{"formula": "Co2ScCP", "sg": "Cmcm", "xc": "DFT-r2SCAN", "mean interband ε2 from 800 to 2500 nm": 30}
{"formula": "In2IrSc3", "sg": "Cmmm", "xc": "DFT-r2SCAN", "mean interband ε2 from 800 to 2500 nm": 36}
{"formula": "PtLa2Ge3", "sg": "Fmmm", "xc": "DFT-r2SCAN", "mean interband ε2 from 800 to 2500 nm": 23}
{"formula": "Ga2PdLa6", "sg": "P-62m", "xc": "DFT-r2SCAN", "mean interband ε2 from 800 to 2500 nm": 54}
{"formula": "In2NiCa", "sg": "Cmcm", "xc": "DFT-r2SCAN", "mean interband ε2 from 800 to 2500 nm": 27}
{"formula": "Hf5Ge4", "sg": "P6_3/mcm", "xc": "DFT-r2SCAN", "mean interband ε2 from 800 to 2500 nm": 26}
{"formula": "PtRhNbTa", "sg": "Pmmm", "xc": "DFT-r2SCAN", "mean interband ε2 from 800 to 2500 nm": 21}
{"formula": "Bi2IrZr4", "sg": "I4/mcm", "xc": "DFT-r2SCAN", "mean interband ε2 from 800 to 2500 nm": 29}